First-principles data

## Pd4CdAl3 (Im-3m)
DFT (PBEsol) results
volume of the unit cell (16 atoms): 236.2 Å³

## FrNa2AsSe4 (I-42m)
r2SCAN meta-GGA results
volume of the conventional unit cell: 528.8 Å³
number of atoms in the cell: 16
volume per atom: 33.05 Å³

## Sr2OTe (P4/nmm)
r²SCAN+rVV10 results
unit cell volume (8 atoms): 214.4 Å³
volume per atom: 26.80 Å³

## La2Au3Si (Pmm2)
r2SCAN meta-GGA results
unit-cell volume (6 atoms): 143.5 Å³